formula & symmetry & system & method & remark & result \\
\hline
monoclinic ZrO2 & P21/c & Si on Zr's site next to interstitial O & r²SCAN & the host may rearrange around Si_Zr–O_i(+2) & binding energy E$_b$ for Si$_\text{Zr}^{×}$ + O$_\text{i}^{••}$ ⇌ (Si$_\text{Zr}$–O$_\text{i}$)$^{••}$ (energy released on pairing) 0.80 eV \\
m-HfO$_2$ & - & calcium-lanthanum pair (CaHf–LaHf) & PBE0 & the host may rearrange around Ca_Hf–La_Hf(-1); the host may rearrange around Ca_Hf(0) & binding energy E$_b$ for Ca$_\text{Hf}^{×}$ + La$_\text{Hf}$′ ⇌ (Ca$_\text{Hf}$–La$_\text{Hf}$)′ (energy released on pairing) 0.85 eV \\
ordered Hf$_{0.5}$Zr$_{0.5}$O$_2$ & Pc, monoclinic & silicon-vacancy pair (SiHf–VHf), ordered arrangement of the alloy atoms & r²SCAN & Si_Hf–v_Hf(+1) can rearrange into a lower defect; the host may rearrange around Si_Hf–v_Hf(+1); a lower state of Si_Hf–v_Hf(+1) may be missing; v_Hf(0) can rearrange into a lower defect; the host may rearrange around v_Hf(0); v_Hf can rearrange into a lower defect & binding energy E$_b$ for Si$_\text{Hf}^{•}$ + V$_\text{Hf}^{×}$ ⇌ (Si$_\text{Hf}$–V$_\text{Hf}$)$^{•}$ (energy released on pairing) 1.40 eV \\
diamond cubic Si & Fd$\bar{3}$m, cubic & gallium-lithium pair (Ga$_\text{Si}$–Li$_\text{i}$) & HSE06 & - & binding energy E$_b$ for Fermi energy at the valence band edge (energy released on pairing) 0.58 eV; binding energy E$_b$ for Fermi energy at mid-gap (energy released on pairing) 0.58 eV; binding energy E$_b$ for Fermi energy at the conduction band edge (energy released on pairing) 0.58 eV; binding energy E$_b$ for neutral defects (energy released on pairing) 1.73 eV \\
β-Ga$_2$O$_3$ & C2/m, monoclinic & fluorine-tin pair (FO–SnGa) & HSE06 & - & binding energy E$_b$ for Fermi level at the host's own trapped hole's level (energy released on pairing) -0.77 eV; binding energy E$_b$ for Fermi energy at mid-gap (energy released on pairing) -0.77 eV; binding energy E$_b$ for Fermi energy at the conduction band edge (energy released on pairing) 0.01 eV; binding energy E$_b$ for neutral defects (energy released on pairing) 0.01 eV \\
hexagonal La$_2$O$_3$ & - & nitrogen-strontium pair (NO–SrLa) & PBE0 & N_O–Sr_La(+6) may not be converged; the host may rearrange around N_O(+7); N_O(+7) may not be converged & binding energy E$_b$ for N$_\text{O}^{•••••••}$ + Sr$_\text{La}$′ ⇌ (N$_\text{O}$–Sr$_\text{La}$)$^{••••••}$ (energy released on pairing) 1.07 eV \\
bixbyite In$_2$O$_3$ & Ia$\bar{3}$, cubic & molybdenum-zirconium pair (MoIn–ZrIn) & PBE0 & - & binding energy E$_b$ for Mo$_\text{In}^{•••}$ + Zr$_\text{In}^{•}$ ⇌ (Mo$_\text{In}$–Zr$_\text{In}$)$^{••••}$ (energy released on pairing) -0.90 eV; binding energy E$_b$ for Mo$_\text{In}^{••}$ + Zr$_\text{In}^{•}$ ⇌ (Mo$_\text{In}$–Zr$_\text{In}$)$^{•••}$ (energy released on pairing) -0.61 eV; binding energy E$_b$ for Mo$_\text{In}^{•}$ + Zr$_\text{In}^{•}$ ⇌ (Mo$_\text{In}$–Zr$_\text{In}$)$^{••}$ (energy released on pairing) -0.28 eV \\
zinc-blende GaAs & F$\bar{4}$3m, cubic & carbon-sulfur pair (CAs–SAs) & HSE06 & - & binding energy E$_b$ for C$_\text{As}$′ + S$_\text{As}^{•}$ ⇌ (C$_\text{As}$–S$_\text{As}$)$^{×}$ (energy released on pairing) 0.30 eV \\
monoclinic InGaZnO$_4$ & P2/m, monoclinic & lithium-tin pair (LiZn–SnGa), ordered arrangement of the alloy atoms & PBE0 & - & binding energy E$_b$ for Li$_\text{Zn}^{•}$ + Sn$_\text{Ga}^{•}$ ⇌ (Li$_\text{Zn}$–Sn$_\text{Ga}$)$^{••}$ (energy released on pairing) -0.09 eV; binding energy E$_b$ for Li$_\text{Zn}^{×}$ + Sn$_\text{Ga}^{•}$ ⇌ (Li$_\text{Zn}$–Sn$_\text{Ga}$)$^{•}$ (energy released on pairing) 0.08 eV; binding energy E$_b$ for Li$_\text{Zn}$′ + Sn$_\text{Ga}^{•}$ ⇌ (Li$_\text{Zn}$–Sn$_\text{Ga}$)$^{×}$ (energy released on pairing) 0.49 eV \\
cubic Y2O3 & Ia-3 & N on O's site next to a vacancy of O & PBE0 & N_O–v_O(+5) may not be converged & binding energy E$_b$ for N$_\text{O}^{•••}$ + V$_\text{O}^{••}$ ⇌ (N$_\text{O}$–V$_\text{O}$)$^{•••••}$ (energy released on pairing) -1.27 eV \\
quartz (SiO$_2$) & P3$_2$21, trigonal & boron-fluorine pair (BSi–FO) & HSE06 & - & binding energy E$_b$ for B$_\text{Si}$′ + F$_\text{O}^{•}$ ⇌ (B$_\text{Si}$–F$_\text{O}$)$^{×}$ (energy released on pairing) 3.21 eV \\
4H-SiC & P63mc & As on Si's site next to B on C's site & HSE06 & - & binding energy E$_b$ for As$_\text{Si}^{•}$ + B$_\text{C}^{×}$ ⇌ (As$_\text{Si}$–B$_\text{C}$)$^{•}$ (energy released on pairing) 0.75 eV; binding energy E$_b$ for As$_\text{Si}^{•}$ + B$_\text{C}$′ ⇌ (As$_\text{Si}$–B$_\text{C}$)$^{×}$ (energy released on pairing) 1.27 eV \\
corundum (Al$_2$O$_3$) & - & carbon-lanthanum pair (CAl–LaAl) & HSE06 & C_Al–La_Al(-5) can rearrange into a lower defect; C_Al–La_Al(-5) has rearranged away from the named sites; the host may rearrange around C_Al–La_Al(-5); C_Al–La_Al(-5) may not be converged; the host may rearrange around C_Al(-3) & binding energy E$_b$ for C$_\text{Al}$′′′ + La$_\text{Al}^{×}$ + 2 e⁻ ⇌ (C$_\text{Al}$–La$_\text{Al}$)′′′′′ (energy released on pairing) 3.89 eV \\
wurtzite ZnO & P63mc & Cu on Zn's site next to N on O's site & HSE06 & the host may rearrange around N_O(+3) & binding energy E$_b$ for Fermi energy at the valence band edge (energy released on pairing) 0.83 eV \\
ZrSiO4 & I41/amd & P on Si's site next to a vacancy of O & HSE06 & - & binding energy E$_b$ for Fermi energy at the valence band edge (energy released on pairing) -0.81 eV; binding energy E$_b$ for Fermi energy at mid-gap (energy released on pairing) 0.74 eV; binding energy E$_b$ for neutral defects (energy released on pairing) 1.59 eV \\
wurtzite AlN & P63mc & B on Al's site next to Ge on Al's site & r²SCAN & - & binding energy E$_b$ for B$_\text{Al}^{×}$ + Ge$_\text{Al}^{•}$ ⇌ (B$_\text{Al}$–Ge$_\text{Al}$)$^{•}$ (energy released on pairing) 0.09 eV; binding energy E$_b$ for B$_\text{Al}^{×}$ + Ge$_\text{Al}$′ ⇌ (B$_\text{Al}$–Ge$_\text{Al}$)′ (energy released on pairing) 0.67 eV \\